Formula  Space group  Functional  Result
RuCo2PdSi8  Pmmm  r²SCAN+rVV10  cell volume 164.7 Å³; number of atoms in the cell 12
Ba2Ag2Cu2SeS3  Cm  HSE  unit cell volume (20 atoms) 456.4 Å³
Sc2TaC2  C2/c  HSE  cell volume V (20 atoms) 289.1 Å³
C11H8O4  P-1  r²SCAN+rVV10  unit-cell volume (Z = 2) 434.2 Å³
TlSr2LaS4  P2/m  r²SCAN+rVV10  cell volume (8 atoms) 221.6 Å³; volume per atom 27.70 Å³
Ge  Cmcm  GGA-PBEsol  cell volume V 185.2 Å³; number of atoms in the cell 8; volume per atom 23.15 Å³
La2GeBr2  R-3m  vdW-DF-cx  cell volume (hexagonal axes) 495.0 Å³; number of formula units Z 3; volume per atom 33.00 Å³
L12 PtCu3  -  LAK  volume of the conventional unit cell 53.20 Å³; number of formula units Z 1